Computed values

* Cu2Nb4O11 [Cc, monoclinic]: r²SCAN+U volume of the conventional unit cell (68 atoms) 843.2 Å³, volume per atom 12.40 Å³
* YBiO2I2 [P4mm]: r²SCAN+rVV10 conventional cell volume (6 atoms) 144.2 Å³
* Zr2MoPd [Fm-3m, cubic]: MS2 volume of the unit cell 290.2 Å³, number of atoms in the cell 16
* Hf3Se5Te [P3m1]: PBE+D3(BJ) unit-cell volume (9 atoms) 224.5 Å³, volume per atom 24.94 Å³